* MgSeO3 [Pnma]: r²SCAN band gap pressure coefficient -6.9 meV/GPa, computed change in band gap per unit volumetric strain 0.64 eV, computed direct-gap volume deformation potential aV 0.35 eV, hydrostatic bulk modulus 93.2 GPa
* Ge2OF5 [C2/m]: r²SCAN band gap pressure coefficient -25.1 meV/GPa, computed change in band gap per unit volumetric strain 1.97 eV, hydrostatic bulk modulus 78.4 GPa
* Bi₃AgO₆ [P2/m, #10]: r²SCAN band gap pressure coefficient 25.6 meV/GPa, computed change in band gap per unit volumetric strain -1.98 eV, computed direct-gap volume deformation potential aV -2.15 eV, hydrostatic bulk modulus 77.3 GPa
* SrBi4Si3O13 [P63]: r²SCAN band gap pressure coefficient -2.3 meV/GPa, computed change in band gap per unit volumetric strain 0.18 eV, computed direct-gap volume deformation potential aV -0.37 eV, hydrostatic bulk modulus 76.8 GPa